Q: What does AM05 give for fluorite-type PtAl2 in Fm-3m?
A: The lowest ω_opt(Γ) (< 0 if imaginary) is 242.1 cm⁻¹.

Task: estimate the r2SCAN meta-GGA result for NbMo3 in P4/mmm.
Answer: lowest ω_opt(Γ) (< 0 if imaginary) 167.2 cm⁻¹, phonon resistivity ρ_ph perpendicular to c at T = 300 K 4.483 uOhm cm, phonon contribution to the c-axis resistivity at 300 K 4.741 uOhm cm, electron-phonon coupling strength λ 0.264 and mean free path l_e of conduction electrons at 300 K 18.77 nm

Q: What does GGA-PBEsol give for CdCS3 in #167?
A: The lowest ω_opt(Γ) (< 0 if imaginary) is -64.86 cm⁻¹, the average electronic part of the relative permittivity is 7.934 and the long-wavelength refractive index n_∞ averaged over polarisation directions is 2.817.

Task: estimate the GGA-PBEsol result for AuCuSn2 in P-3m1.
Answer: lowest ω_opt(Γ) (< 0 if imaginary) 83.88 cm⁻¹

Task: estimate the DFT-LDA result for In3BSb4 in #215.
Answer: lowest ω_opt(Γ) (< 0 if imaginary) 39.77 cm⁻¹

Q: What does GGA-PBEsol give for hexagonal gallium phosphide (+1.8% shear strain between [0001] and [11-20])?
A: The lowest ω_opt(Γ) (< 0 if imaginary) is 74.53 cm⁻¹.

Q: What does PET-MAD-S 1.6 (machine-learned potential) give for LiAlTaP3 in Ama2?
A: The lowest ω_opt(Γ) (< 0 if imaginary) is 25.01 cm⁻¹.

Q: What does GGA-PBEsol give for Cs2SnGeCl6 in P4/mmm?
A: The lowest ω_opt(Γ) (< 0 if imaginary) is -128.0 cm⁻¹.

Q: What does GGA-PBE give for hexagonal tantalum diboride?
A: The lowest ω_opt(Γ) (< 0 if imaginary) is 402.5 cm⁻¹.

Task: estimate the RPBE result for CdZnS2 in P-4m2.
Answer: lowest ω_opt(Γ) (< 0 if imaginary) 69.55 cm⁻¹

Task: estimate the GGA-PBEsol result for K2NiF4-type barium orthostannate (at 4.5 GPa).
Answer: lowest ω_opt(Γ) (< 0 if imaginary) 95.22 cm⁻¹, κ_l,avg (300 K) 5.876 W m-1 K-1, phonon thermal conductivity perpendicular to the c-axis at 300 K 6.212 W m-1 K-1, lattice thermal conductivity κ_L along c at 300 K 5.204 W m-1 K-1 and mean phonon thermal conductivity κ_ph at 300 K, excluding phonon-isotope scattering 5.908 W m-1 K-1

Task: estimate the PET-OMAD-S (machine-learned potential) result for RuPtAgGa in #216.
Answer: lowest ω_opt(Γ) (< 0 if imaginary) 133.3 cm⁻¹

Task: estimate the PET-MAD-S 1.6 (machine-learned potential) result for AlTaCN in #156.
Answer: lowest ω_opt(Γ) (< 0 if imaginary) 175.2 cm⁻¹

Task: estimate the PET-MAD-S 1.6 (machine-learned potential) result for CaSnN2 in R-3m.
Answer: lowest ω_opt(Γ) (< 0 if imaginary) 106.0 cm⁻¹

Task: estimate the GGA-PBEsol result for alpha-rhombohedral boron (-0.8% biaxial strain in the (10-10) plane).
Answer: lowest ω_opt(Γ) (< 0 if imaginary) 488.7 cm⁻¹, κ_l,avg (300 K) 118.4 W m-1 K-1, phonon thermal conductivity perpendicular to the c-axis at 300 K 92.74 W m-1 K-1, lattice thermal conductivity κ_L along c at 300 K 169.8 W m-1 K-1 and mean phonon thermal conductivity κ_ph at 300 K, excluding phonon-isotope scattering 138.4 W m-1 K-1
As measured, unstrained B (phase not stated) has a thermal conductivity of 27.6 W/(m K) (300 K) and a thermal conductivity of 27 W/(m K) (crystalline). As measured, unstrained B (β-rhombohedral, R-3m) has a thermal conductivity of 0.276 W/(cm K) (polycrystal, 300 K, recommended value, high purity).

Q: What does GGA-PBE give for ScAlN2 in #115 (-0.8% biaxial strain in the (001) plane)?
A: The lowest ω_opt(Γ) (< 0 if imaginary) is 265.0 cm⁻¹.

Task: estimate the PET-MAD-S 1.6 (machine-learned potential) result for YScInN3 in P3m1.
Answer: lowest ω_opt(Γ) (< 0 if imaginary) 112.4 cm⁻¹, κ_l,avg (300 K) 9.431 W m-1 K-1, phonon thermal conductivity perpendicular to the c-axis at 300 K 9.651 W m-1 K-1, lattice thermal conductivity κ_L along c at 300 K 8.990 W m-1 K-1 and mean phonon thermal conductivity κ_ph at 300 K, excluding phonon-isotope scattering 9.436 W m-1 K-1

Q: What does GGA-PBEsol give for ZrWTi2Si4 in #119?
A: The lowest ω_opt(Γ) (< 0 if imaginary) is 54.59 cm⁻¹.

Task: estimate the DFT-LDA result for antifluorite potassium oxide.
Answer: lowest ω_opt(Γ) (< 0 if imaginary) 170.3 cm⁻¹

Q: What does PET-OMAD-S (machine-learned potential) give for InAl3N2As2 in #115?
A: The lowest ω_opt(Γ) (< 0 if imaginary) is 49.10 cm⁻¹.

Task: estimate the GGA-PBEsol result for MgBe2N2 in P-3m1 (at 1.5 GPa).
Answer: lowest ω_opt(Γ) (< 0 if imaginary) 330.8 cm⁻¹, κ_l,avg (300 K) 42.93 W m-1 K-1, phonon thermal conductivity perpendicular to the c-axis at 300 K 49.78 W m-1 K-1, lattice thermal conductivity κ_L along c at 300 K 29.24 W m-1 K-1 and mean phonon thermal conductivity κ_ph at 300 K, excluding phonon-isotope scattering 45.15 W m-1 K-1

Task: estimate the GGA-PBEsol result for InBN2 in P-4m2 (-1% biaxial strain in the (001) plane).
Answer: lowest ω_opt(Γ) (< 0 if imaginary) 240.7 cm⁻¹

Task: estimate the GGA-PBEsol result for a nanosheet of HfW2S3Se3 (+0.5% biaxial strain in its plane).
Answer: lowest ω_opt(Γ) (< 0 if imaginary) 61.51 cm⁻¹

Q: What does SevenNet-0 (machine-learned potential) give for WMoN2 in P3m1?
A: The lowest ω_opt(Γ) (< 0 if imaginary) is 35.22 cm⁻¹.

Q: What does GGA-PBEsol give for TiTaCu2 in #225?
A: The lowest ω_opt(Γ) (< 0 if imaginary) is 126.8 cm⁻¹.

Q: What does r2SCAN meta-GGA give for NiAs-type nickel antimonide (+3% uniaxial strain along [0001])?
A: The lowest ω_opt(Γ) (< 0 if imaginary) is 132.2 cm⁻¹, the phonon resistivity ρ_ph perpendicular to c at T = 300 K is 8.092 uOhm cm, the phonon contribution to the c-axis resistivity at 300 K is 9.855 uOhm cm, the electron-phonon coupling strength λ is 0.274 and the mean free path l_e of conduction electrons at 300 K is 12.33 nm.

Task: estimate the GGA-PBEsol result for Cd2SeTe in P-4m2 (+2% biaxial strain in the (001) plane).
Answer: lowest ω_opt(Γ) (< 0 if imaginary) 40.77 cm⁻¹

Q: What does r2SCAN meta-GGA give for Ti2CuAg in #123?
A: The lowest ω_opt(Γ) (< 0 if imaginary) is 102.3 cm⁻¹, the phonon resistivity ρ_ph perpendicular to c at T = 300 K is 28.06 uOhm cm, the phonon contribution to the c-axis resistivity at 300 K is 44.74 uOhm cm and the mean free path l_e of conduction electrons at 300 K is 2.383 nm.

Task: estimate the GGA-PBEsol result for wurtzite cadmium sulfide in #186.
Answer: lowest ω_opt(Γ) (< 0 if imaginary) 41.81 cm⁻¹, κ_l,avg (300 K) 14.53 W m-1 K-1 and lattice thermal conductivity κ_L along c at 300 K 14.92 W m-1 K-1
In the lab, it shows a thermal conductivity of 15.9 W/(m K) (hexagonal, single crystal, 298 K) and a thermal conductivity of 0.2 W/(cm K) (wurtzite, along c).

Task: estimate the PET-OMat-S+D3(BJ) (machine-learned potential) result for ZnZrI6 in #146.
Answer: lowest ω_opt(Γ) (< 0 if imaginary) 26.54 cm⁻¹

Q: What does r2SCAN meta-GGA give for wurtzite silicon carbide (-0.5% uniaxial strain along [0001])?
A: The lowest ω_opt(Γ) (< 0 if imaginary) is 271.2 cm⁻¹.

Task: estimate the GGA-PBEsol result for Li2GeN2 in #139.
Answer: lowest ω_opt(Γ) (< 0 if imaginary) 167.2 cm⁻¹, average electronic part of the relative permittivity 4.368, long-wavelength refractive index n_∞ averaged over polarisation directions 2.090 and Δn (n_e − n_o) 0.484